Calculated properties

Rb2KCdF6 (P21/c) by DFT-HSE06 -> calculated least direct gap 0.53 eV
Pt6Cu2Al (P42/mnm, tetragonal) by DFT-r2SCAN -> nearest neighbours (Pt–Al) 2.57 Å, nearest neighbours (Pt–Cu) 2.65 Å